Computed values

compound & symmetry & case & method & result & experiment \\
\hline
Ba2AgAlS4 & P21/c & - & HSE06 & computed least direct gap 3.02 eV; computed band gap with spin-orbit coupling 3.01 eV & - \\
Cr2FeSeS3 & Imm2 & - & r2SCAN & hole mass (along b) 3.1 m_e; hole mass (along a) 4.5 m_e; hole mass (along c) 4.6 m_e & - \\
film of ScNi2(100) on RuO2(110) & - & - & r2SCAN+rVV10 & work of separation 4.71 J/m²; shortest distance across 1.84 Å; contact potential -2.22 eV & - \\
monoclinic Ga2S3 & Cc & - & r2SCAN+rVV10 & density 3.65 g/cm³; energy above competing phases -35 meV/atom; cohesive energy 3.86 eV/atom & density = 3.65 g/cm³ (298 K), cohesive energy = 3.92 eV per atom (heats of formation) \\
V2MnAg2SrO8 & C2/c & - & r2SCAN+U shifted to the HSE06 gap & onset of direct absorption at 1 per μm 3.37 eV; computed onset above band gap 0.45 eV; onset of direct absorption at 10 per μm 3.54 eV; direct absorption at 589 nm 0.00 per μm; efficiency of an ideal solar cell 0.5 μm thick by direct absorption 1.9 % & - \\
BaCaF2Br2 & P4mm & on the lattice of BaSrF2Br2 & LDA & computed band gap 4.2 eV & - \\
SnZr3O8 (100) & P-43m & terminated by 2 O, with ZrSn beneath, from the bulk band edges & HSE06 & surface ionization energy 8.6 eV & - \\
Fe19Si12O48 & P-1 & - & r2SCAN+U with the gap of HSE06, with independent particles & film's extinction coefficient k at 193 nm 0.50; film's refractive index n at 193 nm 1.88 & - \\